Simulation summary

DFT-LDA gives Tl8Al (I4/mmm) (on the lattice of In8Al) a DOS near E_F (about ±0.2 eV) of 0.409 states/eV per atom.

r2SCAN meta-GGA gives TiP (Fm-3m) a DOS near E_F (about ±0.2 eV) of 0.641 states/eV per atom and an average v_F of 5.351 10⁵ m/s.

DFT-LDA predicts that ZrIrCo4 (F-43m) (+1.5% uniaxial strain along [001]) has a DOS near E_F (about ±0.2 eV) of 1.407 states/eV per atom, a spin polarisation in the vicinity of the Fermi level of -53.97 %, a maximum spin magnetic moment on a single atom of 1.343 μB, an E_MCA (positive: easy axis, negative: easy plane) of 0.103 meV per atom, an E_MCA/V (easy axis positive) of 1.359 MJ/m³ and an orbital moment m_orb of the most strongly magnetic element of 0.063 μB.

HSE06 hybrid DFT predicts that tetragonal Ni4Al3 (No. 139) has a DOS near E_F (about ±0.2 eV) of 0.414 states/eV per atom.